{"formula": "Mg3InTe4", "sg": "I-42m, tetragonal", "xc": "r²SCAN+rVV10", "free-carrier plasma energy without interband screening [eV]": 1.82, "lowest of the three principal unscreened plasma energies [eV]": 0.60, "lowest bulk plasmon energy [eV]": 0.83, "onset of interband transitions [eV]": 1.35, "width of the transparent region above the plasmon frequency [eV]": 0.52, "fraction of incident sunlight absorbed by an opaque specimen [%]": 77}
{"formula": "CuAl2AsSe2", "sg": "I-4m2, tetragonal", "case": "at 300 K", "xc": "r²SCAN", "median speed of heat-carrying phonons along the lowest-κ direction [km s⁻¹]": 2.3, "median phonon scattering time for heat-carrying modes in the direction of poorest heat conduction [ps]": 86}
{"formula": "MgCoSi2O6", "sg": "C2/c, monoclinic", "xc": "r²SCAN+U", "net spin moment [μB per atom]": 0.00}
{"formula": "Au2SbF8", "sg": "C2/m, monoclinic", "case": "sheet, 2 layers", "xc": "rev-vdW-DF2", "remark": "doubtful", "work function [eV]": 8.14}
{"formula": "Rb2ZnNp3O12", "sg": "C2/m, monoclinic", "xc": "r²SCAN shifted to the HSE06 gap", "RI at 589 nm (vibration direction 12° from a)": 2.03, "RI at 589 nm (along b)": 2.08, "index of refraction at 589 nm for light polarized 43° from the c-axis": 2.10}
{"formula": "AgCuAl2Te4", "sg": "I-4, tetragonal", "xc": "r²SCAN with spin–orbit coupling", "thermoelectric power of the undoped crystal parallel to the a axis at 900 K [μV K⁻¹]": -466, "intrinsic Seebeck coefficient along the c axis at 900 K [μV K⁻¹]": -360}
{"formula": "AlTaOx glass (Al:Ta = 50:50)", "xc": "r²SCAN+rVV10", "remark": "a learned potential made the glass", "harmonic phonon specific heat at 500 K [J/(g K)]": 0.471, "harmonic phonon specific heat at 600 K [J/(g K)]": 0.492}
{"formula": "MgAg2", "sg": "Cmcm, orthorhombic", "xc": "r²SCAN", "formation energy [eV atom⁻¹]": -0.14}